DFT results

| Compound | Symmetry | Functional | Result |
|---|---|---|---|
| W3Ti | No. 223 | DFT-PBEsol | cell volume (8 atoms) 126.8 Å³ |
| In6P2AsSb3 | No. 25 | DFT-r2SCAN | cell volume 368.5 Å³; number of formula units Z 1 |
| Al2TaN3O | No. 71 | DFT-PBEsol | cell volume 167.5 Å³; number of formula units Z 2 |
| LiScVS4 | No. 10 | DFT-PBEsol | cell volume 123.3 Å³; number of atoms in the cell 7 |